Y3PtSn3 (C2/m) by r²SCAN -> mean Bader charge (Y) 1.60 e, mean Bader charge (Pt) -1.76 e, mean Bader charge (Sn) -1.02 e
HfNb5C4 (C2/m) by isotropic Eliashberg theory in r²SCAN -> superconducting temperature by isotropic Eliashberg theory 0.2 K
VPd5Cu4 (Pmma) by r²SCAN -> nearest neighbours (Pd–Cu) 2.56 Å, nearest neighbours (V–Pd) 2.63 Å
η-Hf3N2 by r²SCAN -> energy given off on taking up solid Mg 0.00 eV per Mg atom, mass that the first step takes up as Mg 0.0 %
Ca3Sn2O7 (Cmcm), electrons by r²SCAN + spin-orbit coupling -> Seebeck coefficient at 600 K (doping 1e+18 per cm³) -480 μV/K, Seebeck coefficient at 600 K (doping 1e+19 per cm³) -285 μV/K, Seebeck coefficient at 600 K (doping 1e+20 per cm³) -115 μV/K
CrNi3Te4 (R3m), spins parallel by HISS -> theoretical band gap 0.00 eV
LaMnIn4 (Pmma) by r²SCAN + spin-orbit coupling -> magnetic anisotropy constant 0.72 MJ/m³, magnetic anisotropy energy 0.66 meV per magnetic atom
Cd5Hg2S6Se (Imm2), neutral Cd-on-Hg antisite (next to 4 S), 28-atom cell by GGA-PBEsol -> theoretical widest gap near the Fermi level 0.379 eV, theoretical gap between filled and empty levels 0.379 eV
Be(NO3)2·4H2O (I-42d) by r²SCAN+rVV10 -> mean electron mass 12.00 electron masses
wurtzite AlN (P63mc), C on N's site next to Y on Al's site by r²SCAN -> transition level above valence band (+3/0) -0.01 eV, transition level above valence band (0/-1) 2.00 eV
CuCd2InS4 (I-42m), (102) surface by GGA-PBEsol -> surface energy 0.49 J/m²
Li3N (lithium nitride) (Pm-3m) by rev-vdW-DF2 -> lowest optical phonon at the zone centre (negative if imaginary) 265.6 cm⁻¹
Zr4AgN2 (Cmcm) by r²SCAN -> field gradient Vzz (Ag) 9.30 ×10²¹ V/m², field gradient's asymmetry (Ag) 0.65, field gradient Vzz (N) 0.18 ×10²¹ V/m², field gradient's asymmetry (N) 0.73, quadrupole coupling size (N) 0.089 MHz, highest NQR line (N) 0.083 MHz
ordered Hf0.5Zr0.5RuSb (P-4m2), +1.2% uniaxial strain along [110] by r²SCAN -> mean transverse strain -0.386 %
Ca2AgAu2 (Immm) by r²SCAN -> mean Bader charge (Ca) 1.41 e, mean Bader charge (Ag) -0.44 e, mean Bader charge (Au) -1.19 e
trigonal Ti6O(0001) on a cubic GaSb(111)B substrate, fit 2 by r²SCAN+rVV10 -> shortest distance across 2.71 Å, interface dipole -0.356 eV
K3La2PaS6 (C2/m) by HSE -> theoretical band gap 0.00 eV
ZrV5Cr2 (I4/mmm) by r²SCAN -> density 6.809 g/cm³, mean distance to the nearest neighbour 2.612 Å, lattice constant a 6.022 Å, lattice constant c 6.051 Å, mean distance from the Zr site to its 8 nearest neighbours 2.612 Å
AgMgVO4 (I-4) by r²SCAN -> largest Pockels coefficient 4.09 pm/V, largest n3r 24.7 pm/V, largest n3r over the permittivity along the field 2.96 pm/V
Fm-3m CaTe(100) on P-3m1 HfS2(0001) by r²SCAN+rVV10 -> work of separation 0.28 J/m², shortest distance across 3.26 Å, interface dipole -0.37 eV
CaP (calcium monophosphide) (P-62m) by r²SCAN -> mean phonon frequency (Ca) 185 cm-1, mean phonon frequency (P) 237 cm-1
Zr6MnAl2 (P-62m) by r²SCAN -> states at the Fermi level 0.88 per eV per atom
ordered AgAlSe0.5S1.5 (C2), V_S, site 4c at 0.25 0.27 0.7 by r²SCAN with HSE06 band edges -> zero phonon line (hole capture at charge -1) 2.50 eV, relaxation energy (hole capture at charge -1) 0.35 eV, mean phonon energy (hole capture at charge -1) 28 meV, lower bound on the Huang Rhys factor (hole capture at charge -1) 12.7, classical barrier to nonradiative capture (hole capture at charge -1) 3.26 eV, emission peak if radiative (hole capture at charge -1) 2.15 eV
ordered MoTe0.5S1.5 (P3m1) by r²SCAN+rVV10 and r²SCAN -> largest longitudinal e 0.28 C/m², largest longitudinal d 5.6 pC/N, largest shear d 4.5 pC/N, size of hydrostatic d 5.4 pC/N, largest longitudinal g 90.7 mV m/N, largest thickness coupling k2 2.5 %